DFT (LDA) predicts that monoclinic Sr₄MgCdP₂As₂ in #6 has a computed band gap Eg of 0.76 eV. r2SCAN+rVV10 predicts that tetragonal ZnSeO₄ in #88 has a lowest Γ-point phonon frequency excluding acoustic modes (imaginary reported as negative) of 65.04 1/cm. DFT (r2SCAN) gives LaLiOSe in P4/nmm a lowest Γ-point phonon frequency excluding acoustic modes (imaginary reported as negative) of 68.51 1/cm, a mean electronic dielectric constant ε∞ of 5.085, a directionally averaged long-wavelength refractive index of 2.255 and a birefringence (ne − no) of -0.074. PBEsol+D3(BJ) predicts that tetragonal Rb₂AgF₅ in #123 (remark: doubtful: it includes the strain energy of another functional's geometry) has an enthalpy of formation of -1.96 eV per atom.